Simulation summary

When Hf2 S2 Se3 Te1 Zr1 in Cm is calculated with r²SCAN+D3(BJ), the cell volume (Z = 2) is 463.9 Å³.
We ran r²SCAN+rVV10 on Fe2 Ga2 S5 in R-3m and found that its cell volume (hexagonal axes, 27 atoms) is 511.4 Å³ and its volume per atom is 18.94 Å³.
We ran r²SCAN+U on F5 K1 Ni1 Pd1 in Amm2 and found that its cell volume is 220.5 Å³ and its number of atoms in the cell is 16.
We ran r²SCAN+rVV10 on Al1 Se3 Y4 in Pm-3m and found that its cell volume is 196.2 Å³ and its number of atoms in the cell is 8.
We ran r²SCAN+SOC on C1 Ga1 Hf2 in R3m and found that its cell volume (hexagonal axes) is 194.6 Å³ and its number of atoms in the cell is 12.
When P1 S4 Sc1 Zr2 in R-3m is calculated with r2SCAN, the cell volume (hexagonal axes, 24 atoms) is 517.7 Å³.
When Ag7 Au1 In1 Pb1 in Pm is calculated with MACE-MPA-0 (machine-learned potential), the cell volume (Z = 1) is 201.1 Å³.
When Cl6 Cu1 K2 Pb1 in Fm-3m is calculated with r2SCAN, the cell volume is 1100 Å³, the number of atoms in the cell is 40 and the volume per atom is 27.51 Å³.
We ran MACE-MPA-0 (machine-learned potential) on Ge1 Hf4 O16 Si2 Sn1 in P-4m2 and found that its cell volume is 285.0 Å³ and its number of atoms in the cell is 24.
We ran optB88-vdW on TaWMo2Se8 in P-6m2 and found that its cell volume (Z = 1) is 264.4 Å³.
We ran PBEsol on Al2 N4 Sc1 Y1 in R-3m and found that its cell volume (hexagonal axes, Z = 3) is 252.1 Å³.
When BiTe (bismuth monotelluride) in F-43m is calculated with GFN1-xTB (tight binding), the cell volume (8 atoms) is 364.6 Å³.
We ran SCAN+rVV10 on Cu1 In1 Pt2 in Fm-3m and found that its cell volume is 241.5 Å³, its number of atoms in the cell is 16 and its volume per atom is 15.10 Å³.
When CaMgPt2Al in I-4m2 is calculated with PET-OMAD-S (machine-learned potential), the cell volume (Z = 2) is 192.3 Å³.
We ran r²SCAN+rVV10 on Mo1 N1 P1 Se3 in P1 and found that its cell volume (Z = 10) is 1295 Å³.
When Cu3HgTe4 in P-43m is calculated with r²SCAN+rVV10, the cell volume is 190.7 Å³ and the number of formula units Z is 1.